DFT results

RhLaSi3 in I4mm, (101) surface plane, terminated by half a layer of La, with Si beneath by DFT (r2SCAN) → electron work function 2.87 eV
Ta2NbMo8 in C2/m, (001) surface, 20.5 Å film by hybrid DFT (HSE06) → electron work function 3.66 eV
Ag2In in Pnma, (010) surface, 6.3 Å film by DFT-LDA → electron work function 4.37 eV
ZnMn4O8 in R-3m, (01-12) surface, ending in O over Mn2O2 by DFT (r2SCAN) → electron work function 5.91 eV